Crystal  Space group  Method  Result
cubic PdLi3  Fm-3m, No. 225  r2SCAN  unit cell volume 231.5 Å³; number of atoms in the cell 16; volume per atom 14.47 Å³
tetragonal Ni2YSi2  I4/mmm, No. 139  SevenNet-0 (machine-learned potential)  unit cell volume (10 atoms) 150.0 Å³
beta-MoB  Cmcm  PBEsol  unit cell volume (8 atoms) 81.26 Å³
Sn2GeSiO8  Imm2  SevenNet-l3i5+D3(BJ) (machine-learned potential)  unit cell volume 253.4 Å³; number of atoms in the cell 24
C16H14CdN6  P21/c  r2SCAN+rVV10  unit cell volume 726.7 Å³; number of formula units Z 2
GdGe39PSe8S31  P1  r2SCAN  unit cell volume 1824 Å³; number of formula units Z 1
monoclinic PbAg2SrGe  C2, No. 5  r2SCAN+rVV10  unit cell volume 239.3 Å³; number of atoms in the cell 10
tetragonal WCu4O5  P42nm, No. 102  r2SCAN  unit cell volume 260.2 Å³; number of formula units Z 2
SnGe17As2  R3m  r2SCAN+rVV10  unit cell volume (hexagonal axes, 60 atoms) 1393 Å³
orthorhombic Pd2Sr3P3  Cmcm, No. 63  r2SCAN  unit cell volume (Z = 4) 727.7 Å³
trigonal Ir2Fe2Zn2O9  P-3c1, No. 165  PBE+U  unit cell volume (30 atoms) 325.2 Å³
tetragonal In2CaTe  P4/mmm, No. 123  r2SCAN+rVV10  unit cell volume (12 atoms) 357.5 Å³; volume per atom 29.79 Å³
tetragonal Sc4As2PSe  P4/mmm, No. 123  LDA  unit cell volume (8 atoms) 150.4 Å³
NbN  Fm-3m  r2SCAN  unit cell volume (Z = 4) 85.83 Å³; volume per atom 10.73 Å³
tetragonal Al5SrKGe  P4/nmm, No. 129  r2SCAN+rVV10  unit cell volume (Z = 2) 372.5 Å³
tetragonal zirconium silicon telluride (ZrSiTe)  P4/nmm, No. 129  PBEsol  unit cell volume (6 atoms) 124.7 Å³; volume per atom 20.79 Å³
La3InS  Pm-3m  PET-OMat-S (machine-learned potential)  unit cell volume (Z = 1) 167.0 Å³
hexagonal SnIn2Ni3  P6/mmm, No. 191  MACE-MPA-0 (machine-learned potential)  unit cell volume 104.9 Å³; number of atoms in the cell 6
orthorhombic Ir2CoNiO6  Pmn21, No. 31  r2SCAN+U  unit cell volume 817.6 Å³; number of formula units Z 8
hexagonal Cr3Ta4  P6/mmm, No. 191  HSE06  unit cell volume (Z = 1) 106.7 Å³
cubic AgKGeCl6  F-43m, No. 216  HSE06  unit cell volume 907.6 Å³; number of formula units Z 4
hexagonal PbZnLa  P63mc, No. 186  PBEsol  unit cell volume 154.0 Å³; number of formula units Z 2; volume per atom 25.67 Å³
TaIrSe4  Pmn21  r2SCAN+rVV10  unit cell volume 526.3 Å³; number of formula units Z 4
tetragonal GaAg2Sc  P4/mmm, No. 123  PBEsol  unit cell volume 71.78 Å³; number of atoms in the cell 4
tetragonal RhCePN  P4/nmm, No. 129  r2SCAN  unit cell volume (8 atoms) 131.0 Å³; volume per atom 16.37 Å³
tetragonal InAlPd2Ta2  P-4m2, No. 115  r2SCAN+rVV10  unit cell volume (6 atoms) 112.7 Å³
YSc3Mg3  P63/m  r2SCAN  unit cell volume 352.4 Å³; number of atoms in the cell 14
monoclinic potassium tetrachloroaurate(III) (KAuCl4)  C2/c, No. 15  PBEsol  unit cell volume (24 atoms) 657.0 Å³
LuNpO4  R-3m  r2SCAN  unit cell volume (hexagonal axes) 222.5 Å³; number of atoms in the cell 18
tetragonal Na4Se2S  P42/mcm, No. 132  r2SCAN  unit cell volume (14 atoms) 324.7 Å³; volume per atom 23.19 Å³
Si  Ia-3  WC  unit cell volume (16 atoms) 289.7 Å³; volume per atom 18.10 Å³
tetragonal TiMg7O9  I4/mcm, No. 140  HSE06  unit cell volume (Z = 8) 1333 Å³